Computed values

Q: What does r2SCAN+rVV10 with HSE06 band edges give for Li replacing Sr (Li_Sr) in monoclinic Sr5SeS4 (space group C2/m, No. 12) (crystallographic site 4i, (x, y, z) = (0.4, 0, 0.6))?
A: The unpaired electron count at charge +2 is 1, the unpaired electron count at charge +1 is 0.00, the unpaired electron count at charge 0 is 1 and the unpaired electron count at charge -1 is 0.00.